Calculated properties

PBEsol run on zinc-blende SnC in F-43m finished: bulk modulus K = 135 GPa